DFT results

r2SCAN predicts that monoclinic Cr3Nb7 in C2/m, no. 12 has a mean distance from the Cr site to its 8 nearest neighbours of 2.735 Å.